Crystal & Symmetry & Method & Result \\
\hline
bismuth iron oxide (Bi$_{2}$Fe$_{4}$O$_{9}$) & Pbam & DFT-PBE & cell volume (30 atoms) 418.8 Å³ \\
Ga$_{4}$GeSb$_{2}$Se & I-42m & DFT (r2SCAN) & unit cell volume (16 atoms) 421.3 Å³ \\
B$_{2}$PSb & P-4m2 & MACE-MPA-0 (machine-learned potential) & unit-cell volume (4 atoms) 59.65 Å³ \\
scandium monoboride & P-6m2 & DFT (r2SCAN) & volume of the conventional unit cell (80 atoms) 1083 Å³; volume per atom 13.54 Å³ \\